DFT results

In2RhLi [Fm-3m] | PET-OMAD-S (machine-learned potential) | cell volume (Z = 4) 265.1 Å³
shandite-type Pb2Pd3Se2 | r2SCAN | conventional cell volume (hexagonal axes) 457.2 Å³ | number of formula units Z 3
Pd5PtAu6 [Immm] | r2SCAN | conventional cell volume (Z = 2) 388.3 Å³
Ti2SiGe [P2/m] | N12 | conventional cell volume 58.65 Å³ | number of formula units Z 1
Cs2CrS2 [Ibam] | PBE | unit cell volume 663.4 Å³ | number of formula units Z 4 | volume per atom 33.17 Å³
Al4PN3 [Cm] | MACE-MPA-0 (machine-learned potential) | unit cell volume (Z = 2) 206.2 Å³ | volume per atom 12.89 Å³
Cd4S3Te [Pm] | Stillinger-Weber (force field) | unit-cell volume 215.2 Å³ | number of formula units Z 1
GaScZnSe3Te [P1] | LDA | unit cell volume (Z = 1) 182.0 Å³
Ni2Sr4O7 [P2_1/c] | r2SCAN+U | cell volume V 716.0 Å³ | number of atoms in the cell 52
MnV2 [I4/mmm] | PET-OMat-S (machine-learned potential) | unit cell volume 74.00 Å³ | number of atoms in the cell 6
cubic perovskite barium ruthenate | r2SCAN | volume of the conventional unit cell (Z = 1) 65.02 Å³
AlNiFe2C [P4/mmm] | MS-PBEl | conventional cell volume (5 atoms) 52.40 Å³